Computed values

At the r2SCAN meta-GGA level, cubic NiN [F-43m] shows a volume of the unit cell of 78.34 Å³ and a number of atoms in the cell of 8. According to r2SCAN meta-GGA, NbNiGe [Pnma] has a cell volume V (Z = 4) of 169.6 Å³. At the r2SCAN meta-GGA level, rhombohedral Co3Pd2Ni3 [R3m] shows a volume of the conventional unit cell (hexagonal axes, Z = 3) of 286.0 Å³. According to r2SCAN+D3(BJ)-ATM, tetragonal Ca3Ga2O6 [I4/mmm] has a unit cell volume (22 atoms) of 266.8 Å³. According to HSE06 hybrid DFT, tetragonal IrCo2Al2Ga [I4/mmm] (remark: doubtful) has a volume of the unit cell of 296.3 Å³, a number of formula units Z of 4 and a volume per atom of 12.35 Å³. According to r2SCAN+U+rVV10, monoclinic Sn2VO5 [Cc] has a cell volume of 373.4 Å³ and a number of formula units Z of 4. According to r2SCAN meta-GGA, orthorhombic CoNiSi [Pnma] has a cell volume (Z = 4) of 127.7 Å³. According to r2SCAN+rVV10, AlSi5B23 [P1] has a unit cell volume (29 atoms) of 283.3 Å³. At the PBE0 level, LiSrAlF6 [P-31c] shows a unit cell volume (18 atoms) of 231.1 Å³. At the r2SCAN+U level, monoclinic Cu2MnIn2V4O16 [C2/m] shows a unit cell volume of 605.5 Å³, a number of atoms in the cell of 50 and a volume per atom of 12.11 Å³. According to r2SCAN meta-GGA, Zr6Cu2PN [C2/m] has a unit-cell volume of 361.6 Å³ and a number of formula units Z of 2. According to r2SCAN meta-GGA, rhombohedral YBi3Ge3Se9S3 [R3c] has a cell volume V (hexagonal axes) of 2904 Å³, a number of formula units Z of 6 and a volume per atom of 25.47 Å³.